Calculations on AgLuP₂S₆ (P3̄1c) with hybrid DFT (HSE06) yield a calculated band gap of 3.29 eV.